Computed values

Hf3CoBi (P21/m) / r²SCAN / average first-shell bond length around the Hf site 2.924 angstrom